Simulation summary

- InBi₂Te₄ [R3̄m]: optB86b-vdW magnetic moment 0.0 Bohr magnetons per atom
- MoCrNa₂O₄ [P2/m]: r²SCAN+U average QTAIM charge of Na 0.87 e, average QTAIM charge of Cr 1.82 e, average QTAIM charge of Mo 1.86 e, average QTAIM charge of O -1.35 e
- ZnWTa₂ [P4/mmm]: DFT (r2SCAN) Fermi-level DOS including spin-orbit effects 0.35 per eV per atom, E_coh (SOC) 6.07 eV per atom
- SiC(100) (F4̄3m)/tetragonal AgYTe₂(001) heterojunction: r²SCAN+rVV10 with HSE06 band edges VBO (SiC − AgYTe₂) -1.50 eV, CBO (SiC − AgYTe₂) -0.71 eV
- Ir₃Ta₂MgSb₃ [Cc], Sb-site Ge, 4a position (0.25, 0.25, 0.26), optimal growth conditions for forming this defect: r²SCAN with HSE06 band edges formation energy (charge 0, Fermi level at VBM) 0.84 eV, formation energy (charge -1, Fermi level at VBM) 0.89 eV
- MgPt₃S₆O₂₄ [R3]: DFT (r2SCAN) (remark: without LO-TO splitting) ω_max(Γ) 1307 cm-1
- PbTlRbS₂ [C2/m]: r²SCAN+rVV10 E above hull 90 meV atom⁻¹, E_coh 3.22 eV per atom, ρ 5.73 g/cm3, formation energy E_f calculated with spin–orbit coupling (SOC) -0.680 eV per atom
- CoPt5Cu6 [P-62m]: DFT (PBEsol) theoretical band gap Eg 0.0 eV